a learned potential, on slabs that it relaxed and DFT didn't predicts that BaIrO5 [P-1] has a mean surface energy γ of the equilibrium morphology (slabs relaxed by ML force field, not by DFT) of 0.40 J/m2, a Wulff area fraction of the main facet family from slabs relaxed with a machine-learning potential but not with DFT of 23 %, a flatness of the Wulff construction from slabs optimized with a machine-learned interatomic potential and not with DFT of 1.304, an equilibrium crystal shape (ECS) elongation from MLFF-relaxed slabs without DFT relaxation of 1.18 and an equilibrium morphology sphericity (slabs optimised by ML potential, not by DFT) of 0.90. a learned potential, on slabs that it relaxed and DFT didn't gives SrLa2SnF4 [R-3m] a mean surface energy γ of the equilibrium morphology (slabs relaxed by ML force field, not by DFT) of 0.53 J/m2, a Wulff area fraction of the main facet family from slabs relaxed with a machine-learning potential but not with DFT of 72 %, a flatness of the Wulff construction from slabs optimized with a machine-learned interatomic potential and not with DFT of 1.01, an equilibrium crystal shape (ECS) elongation from MLFF-relaxed slabs without DFT relaxation of 1 and an equilibrium morphology sphericity (slabs optimised by ML potential, not by DFT) of 0.88.